DFT results

[r²SCAN] Na2CuGaF7 (C2/c): formation energy = -2.68 eV/atom
[vdW-DF] CaAlIn5 (P4/mmm) (remark: doubtful: it includes the strain energy of another functional's geometry): formation energy = -0.11 eV/atom
[r2SCAN+rVV10] monoclinic Ba2CdSbP (P21/m): formation energy = -1.06 eV/atom
[PBEsol] rhombohedral Ga3AlPSb3 (R3m): formation energy = -0.14 eV/atom
[PBEsol] tetragonal InAlP2 (I-42d): formation energy = -0.39 eV/atom
[optB88-vdW] HfS2 (Pbca) (remark: doubtful: it includes the strain energy of another functional's geometry): formation energy = -1.70 eV/atom
[r2SCAN+U] monoclinic ErCuO2 (P2/c): formation energy = -2.72 eV/atom
[r²SCAN] tetragonal PdAuCu4Al6 (I4/mmm): formation energy = -0.32 eV/atom
[r2SCAN+U] orthorhombic Ba2UO4 (Pbam): formation energy = -3.29 eV/atom
[r²SCAN] BiMoO4 (Pna21): formation energy = -1.78 eV/atom
[r2SCAN+D3] orthorhombic BaZn2As2: formation energy = -0.84 eV/atom
[r2SCAN+rVV10] KAgCeCl6 (P-31c): formation energy = -1.94 eV/atom